Calculated properties

CuIn [Pm-3m] / PET-OMAD-S (machine-learned potential) / volume of the conventional unit cell 33.31 Å³ / number of formula units Z 1
Ce$_{2}$Co$_{3}$Al [R-3m] / DFT (PBE) / volume of the conventional unit cell (hexagonal axes, Z = 3) 287.3 Å³
K$_{3}$TaNb$_{2}$O$_{9}$ [Amm2] / r2SCAN meta-GGA / volume of the conventional unit cell 387.5 Å³ / number of atoms in the cell 30
Be$_{4}$NiO$_{5}$ [Cmc2$_{1}$] / r2SCAN+U / volume of the conventional unit cell (160 atoms) 1179 Å³